Computed values

We ran r2SCAN meta-GGA on YNiC [P42/mmc] and found that its density ρ is 5.85 g/cm³, its formation energy with respect to competing phases is -36 meV atom⁻¹, its atomization energy per atom is 5.94 eV/atom and its total DOS at the Fermi energy is 0.36 per eV per atom.
We ran r2SCAN meta-GGA on Ca3Al2Si4 [P-3m1] and found that its density ρ is 2.43 g/cm³, its formation energy with respect to competing phases is 62 meV atom⁻¹, its atomization energy per atom is 3.97 eV/atom and its total DOS at the Fermi energy is 0.33 per eV per atom.
When Re4CoAl3 [P4/mmm] is calculated with r2SCAN meta-GGA, the density ρ is 13.52 g/cm³, the formation energy with respect to competing phases is 15 meV atom⁻¹, the atomization energy per atom is 6.06 eV/atom and the total DOS at the Fermi energy is 0.45 per eV per atom.
When ZnBe2N2 [R3m] is calculated with r2SCAN meta-GGA, the density ρ is 4.53 g/cm³ and the atomization energy per atom is 4.50 eV/atom.